Calculated properties

ZnMg5S2Te4 (No. 8) by evGW0@PBEsol → theoretical Eg 2.93 eV